Computed values

| Formula | Symmetry | Theory | Unit cell volume (8 atoms) [Å³] |
|---|---|---|---|
| monoclinic Ni₄SiGe₃ | Pm | PBE | 107.8 |